Calculated properties

InAl2Sb3 (I-4m2, No. 119) by PET-OMAD-S (machine-learned potential) → volume of the conventional unit cell (12 atoms) 369.8 Å³, volume per atom 30.82 Å³
Cu2I4BrCl (Pm, No. 6) by DFT-LDA → unit cell volume 219.3 Å³, number of formula units Z 1, volume per atom 27.42 Å³
Cu3TaTeSe3 (R3m, No. 160) by r²SCAN → cell volume (hexagonal axes, Z = 3) 568.3 Å³
Mg2CdI6 (C2/m) by rev-vdW-DF2 → unit cell volume (Z = 2) 629.6 Å³, volume per atom 34.98 Å³